Computed values

With HSE06 hybrid DFT, we obtain for CoRh2TiO6 in R3, No. 146 a computed minimum direct energy gap of 2.89 eV.

With HSE06 hybrid DFT, we obtain for K3Nd2HoO6 in C2/m, No. 12 (remark: 4f levels left out) a computed bandgap of 5.24 eV.